DFT results

Compound, Space group, Functional, Result
AlSc2BiTe5, Pm, r²SCAN+rVV10, formation energy -0.95 eV per atom
SrCaLaBiO6, Pc, r²SCAN+rVV10, shear modulus 58 GPa; Young's modulus E 150 GPa